1. Al17O21N3 (P1), native N interstitial, in the growth that favours it most: r2SCAN with HSE06 band edges (remark: further charges may be stable) midgap formation energy 5.82 eV
2. LaBi3S6 (P2_1/m), at 600 K: r2SCAN+rVV10 median mean free path of heat carriers 7.8 nm, median vg of heat-carrying phonons 1.5 km s⁻¹, κ-weighted median phonon relaxation time 4.8 ps
3. Cu3WAs2 (P-4m2), on the lattice of CrCu3As2: DFT (r2SCAN) min. optical phonon freq. at Γ (imag. as negative) 65.12 cm⁻¹
4. Ba3Al2N4 (C2/c): DFT (r2SCAN) Ba RMS displacement per axis at 298 K 0.111 Å, Al RMS displacement per axis at 298 K 0.076 Å, N RMS displacement per axis at 298 K 0.091 Å
5. Pt3Cd (P4/mmm), on the lattice of Pt3Au: DFT (PBEsol) phonon-induced electrical resistivity parallel to the basal plane at 300 K 9.956 micro-ohm cm, phonon contribution to the c-axis resistivity at 300 K 26.42 micro-ohm cm, electron-phonon coupling constant λ 0.389, conduction-electron mean free path at 300 K 7.915 nm
6. PrSF (P4/nmm), at 600 K: DFT (r2SCAN) lattice contribution to the thermal conductivity along a within one grain of size 100 nm 2.3 W/m-K, intragrain lattice thermal conductivity along b for a grain size of 100 nm 2.3 W/m-K, intragrain lattice thermal conductivity along c for a grain size of 100 nm 2.0 W/m-K
7. CuGa2Te4 (Fmm2): DFT (r2SCAN) DOS within ~0.4 eV of EF 0.441 states/eV per atom
8. A-type Y2O3 (P-3m1): hybrid DFT (HSE06) calculated bandgap energy 5.7 eV; vs measured: Y2O3 (Ia-3): band gap = 5.6 eV (approximate value)